Calculated properties

Q: What does r2SCAN meta-GGA give for MnRh4Ga3 in #47?
A: The E_above_hull is 21 meV/atom, the cohesive energy per atom is 4.91 eV atom⁻¹, the N(EF) is 0.19 per eV per atom, the unenhanced Sommerfeld coefficient γ is 3.68 mJ/(mol K²) and the volumetric mass density is 10.29 g/cm^3.

Q: What does r2SCAN+rVV10 give for titanium ditelluride (TiTe2) in #166?
A: The E_above_hull is 39 meV/atom, the cohesive energy per atom is 4.10 eV atom⁻¹, the N(EF) is 0.41 per eV per atom, the unenhanced Sommerfeld coefficient γ is 2.91 mJ/(mol K²), the volumetric mass density is 5.52 g/cm^3 and the ΔHf (incl. SOC) is -0.788 eV atom⁻¹.
In the lab, TiTe2 (P-3m1) shows a cohesive energy of 3.84 eV per atom (heats of formation) and a formation enthalpy of -50.9 kcal/mol. In the lab, TiTe2 (hexagonal, P-3m1) shows a density of 6.34 g/cm³.

Task: estimate the r2SCAN meta-GGA result for Nb6Mo5Ge in #71.
Answer: E_above_hull 69 meV/atom, cohesive energy per atom 6.04 eV atom⁻¹, N(EF) 0.54 per eV per atom, unenhanced Sommerfeld coefficient γ 15.4 mJ/(mol K²) and volumetric mass density 9.21 g/cm^3

Task: estimate the r2SCAN+U result for AgNiTc2O8 in C2/m.
Answer: E_above_hull 58 meV/atom, N(EF) 0.35 per eV per atom, unenhanced Sommerfeld coefficient γ 10.0 mJ/(mol K²) and volumetric mass density 4.69 g/cm^3